When PbThO₄ [I4₁/a] is calculated with HSE06 hybrid DFT, the volume of the unit cell is 344.4 Å³ and the number of atoms in the cell is 24.

When PtMoO₄ [C2/c] is calculated with r2SCAN meta-GGA, the volume of the unit cell is 385.7 Å³ and the number of formula units Z is 4.

When Rb₂MoOCl₅ [I4mm] is calculated with DFT (PBEsol), the volume of the unit cell is 477.9 Å³ and the number of atoms in the cell is 18.

When WO₂ [P6₃/mmc] is calculated with optB88-vdW, the volume of the unit cell is 69.38 Å³ and the number of atoms in the cell is 6.

We ran DFT (PBE) on BaEuSi₄ [P-3m1] and found that its volume of the unit cell is 138.7 Å³ and its number of atoms in the cell is 6.

When BiGeTe₃ [Cmc2₁] is calculated with r2SCAN+rVV10, the volume of the unit cell (40 atoms) is 1375 Å³ and the volume per atom is 34.37 Å³.

We ran Stillinger-Weber (force field) on CdZn₂SSe₂ [Cm] and found that its volume of the unit cell is 280.3 Å³ and its number of atoms in the cell is 12.

When ScN [P-6m2] is calculated with DFT (PBE), the volume of the unit cell is 23.72 Å³ and the number of formula units Z is 1.

When Mn2Fe2Co [Cm] is calculated with MEAM (force field), the volume of the unit cell is 118.1 Å³ and the number of formula units Z is 2.

We ran r2SCAN meta-GGA on YPdAu₄ [R3m] and found that its volume of the unit cell (hexagonal axes, Z = 3) is 341.0 Å³.

When SrCu₂Al₂O₆ [I4/mcm] is calculated with DFT (PBE), the volume of the unit cell is 638.7 Å³ and the number of formula units Z is 4.

We ran CHGNet 0.3.0+D3(BJ) (machine-learned potential) on BaSrTi₂O₆ [P4/mmm] and found that its volume of the unit cell is 124.5 Å³ and its number of atoms in the cell is 10.

When HfVO₄ [Pc] is calculated with WC, the volume of the unit cell (12 atoms) is 125.1 Å³.

When InRhO₃ perovskite is calculated with r2SCAN meta-GGA, the volume of the unit cell is 220.8 Å³ and the number of atoms in the cell is 20.

We ran r2SCAN+rVV10 on Li₃VSe₄ [P-43m] and found that its volume of the unit cell is 225.4 Å³, its number of atoms in the cell is 8 and its volume per atom is 28.18 Å³.

When Li₃NbTe₄ [P-43m] is calculated with TPSS, the volume of the unit cell (Z = 1) is 301.6 Å³ and the volume per atom is 37.70 Å³.

We ran DFT (PBEsol) on Ni4HfZrSi4 [Cmmm] and found that its volume of the unit cell is 266.4 Å³, its number of formula units Z is 2 and its volume per atom is 13.32 Å³.

When Ca₆MoO₈ [Fm-3m] is calculated with r2SCAN meta-GGA, the volume of the unit cell (Z = 4) is 846.6 Å³ and the volume per atom is 14.11 Å³.

When MnPd₂Au [Fm-3m] is calculated with DFT-LDA, the volume of the unit cell (16 atoms) is 235.7 Å³.

When NaClF [I4/mmm] is calculated with HSE06 hybrid DFT, the volume of the unit cell (Z = 4) is 213.4 Å³ and the volume per atom is 17.78 Å³.

We ran r2SCAN meta-GGA on Ca₃Rh₄P₄ [I-43m] and found that its volume of the unit cell (22 atoms) is 393.8 Å³.

When Ga7P2AsSb4 [R3m] is calculated with PET-OMAD-S (machine-learned potential), the volume of the unit cell (hexagonal axes) is 1055 Å³ and the number of formula units Z is 3.

We ran HSE06 hybrid DFT on CaRh₂O₆ [P-31m] (remark: doubtful) and found that its volume of the unit cell is 113.4 Å³ and its number of formula units Z is 1.

We ran DFT (PBE) on β-Ti₃Au and found that its volume of the unit cell is 133.4 Å³, its number of atoms in the cell is 8 and its volume per atom is 16.67 Å³.